With MACE-MPA-0 (machine-learned potential), we obtain for intermetallic ScTiIr (Pnma) a volume of the unit cell (12 atoms) of 218.5 Å³.
With GGA-PBE, we obtain for intermetallic Ta4W4Os (C2/m) a volume of the unit cell of 301.3 Å³ and a number of formula units Z of 2.
Calculations on sodium yttrium beryllium fluoride (NaYBe2F8) (I-4) with HSE yield a volume of the unit cell of 256.6 Å³ and a number of formula units Z of 2.
Calculations on Pb2SSe (R-3m) with r²SCAN yield a volume of the unit cell (hexagonal axes) of 336.5 Å³ and a number of atoms in the cell of 12.
With GGA-PBEsol, we obtain for Ti3MoGa2 (Cmmm) a volume of the unit cell of 182.9 Å³ and a number of atoms in the cell of 12.
With r²SCAN+rVV10, we obtain for Sr2BiAlS5 (Pnma) a volume of the unit cell of 886.0 Å³, a number of formula units Z of 4 and a volume per atom of 24.61 Å³.
With r²SCAN, we obtain for scandium zirconium carbide (Sc2Zr3C4) (C2/m) a volume of the unit cell of 262.4 Å³, a number of formula units Z of 2 and a volume per atom of 14.58 Å³.
Calculations on uranium vanadium oxide (U2V2O11) (P21/c) with r²SCAN yield a volume of the unit cell (Z = 2) of 483.3 Å³.
With GGA-PBEsol, we obtain for wurtzite GaP (P63mc) a volume of the unit cell of 80.45 Å³ and a number of atoms in the cell of 4.
Calculations on iron oxide (Fe8O9) (P-1) with r²SCAN+U yield a volume of the unit cell (Z = 2) of 358.4 Å³ and a volume per atom of 10.54 Å³.
With GGA-PBEsol, we obtain for lead tin oxide (PbSnO3) (I4/m) a volume of the unit cell (40 atoms) of 680.8 Å³.
With MACE-MPA-0 (machine-learned potential), we obtain for Mg2Sc2MnS6 (C2/m) a volume of the unit cell (Z = 2) of 427.3 Å³.
Calculations on Ge3Ta5C5Sn3 (P3m1) with rev-vdW-DF2 yield a volume of the unit cell of 284.3 Å³ and a number of atoms in the cell of 16.
Calculations on zirconium titanium niobium nitride (ZrTi2NbN4) (R3m) with GGA-PBEsol yield a volume of the unit cell (hexagonal axes) of 245.2 Å³, a number of atoms in the cell of 24 and a volume per atom of 10.22 Å³.
Calculations on lead telluride (PbTe) (P63/mmc) with PET-MAD-S 1.6 (machine-learned potential) yield a volume of the unit cell of 141.8 Å³ and a number of atoms in the cell of 4.
Calculations on AsTaS4 (Cmmm) with GGA-PBE yield a volume of the unit cell (Z = 2) of 258.8 Å³ and a volume per atom of 21.57 Å³.
With GGA-PBE, we obtain for half-Heusler LiZnAs (F-43m) a volume of the unit cell of 213.0 Å³ and a number of formula units Z of 4.
With r²SCAN, we obtain for intermetallic HfFeCu2 (Pmmn) a volume of the unit cell of 111.0 Å³ and a number of atoms in the cell of 8.
Calculations on HgGaSbTe (R3m) with HSEsol yield a volume of the unit cell (hexagonal axes) of 369.4 Å³, a number of formula units Z of 3 and a volume per atom of 30.78 Å³.
Calculations on hafnium vanadium nitride (Hf3V2N5) (Immm) with GGA-PBEsol yield a volume of the unit cell of 208.3 Å³, a number of atoms in the cell of 20 and a volume per atom of 10.41 Å³.
Calculations on niobium nitride (NbN) (Fm-3m) with GGA-PBEsol yield a volume of the unit cell (Z = 4) of 83.90 Å³.
Calculations on Zr2MnIr2RuAl2 (P-4m2) with MACE-MPA-0 (machine-learned potential) yield a volume of the unit cell of 125.7 Å³ and a number of atoms in the cell of 8.
Calculations on barium titanium oxide (BaTi2O5) (C2) with Hartree-Fock yield a volume of the unit cell of 623.6 Å³ and a number of atoms in the cell of 48.
With DFT-LDA, we obtain for InAlSe3 (R32) a volume of the unit cell (hexagonal axes) of 680.1 Å³ and a number of atoms in the cell of 30.
Calculations on MgGeAs2 (Pna21) with PET-OMat-S+D3(BJ) (machine-learned potential) yield a volume of the unit cell (16 atoms) of 394.3 Å³.
With r²SCAN+rVV10, we obtain for calcium zirconium fluoride (CaZrF6) (R-3) a volume of the unit cell (hexagonal axes) of 381.4 Å³ and a number of formula units Z of 3.
Calculations on BaSb2O6 (P63/mcm) with r²SCANh yield a volume of the unit cell (18 atoms) of 281.9 Å³.
Calculations on GaAl3P3As (Pm) with SCAN+rVV10 yield a volume of the unit cell of 166.9 Å³ and a number of formula units Z of 1.
With r²SCAN, we obtain for Ni5Sn (Cmmm) a volume of the unit cell (Z = 2) of 142.8 Å³ and a volume per atom of 11.90 Å³.
Calculations on TaVO2(PO4)2 (P4/n) with r²SCAN yield a volume of the unit cell of 322.6 Å³ and a number of atoms in the cell of 28.
Calculations on Zr4Pt4SiGe3 (Pm) with PET-OMat-S (machine-learned potential) yield a volume of the unit cell (12 atoms) of 206.2 Å³ and a volume per atom of 17.18 Å³.
Calculations on Sn (Pm-3m) with GGA-PBE yield a volume of the unit cell (1 atom) of 29.43 Å³.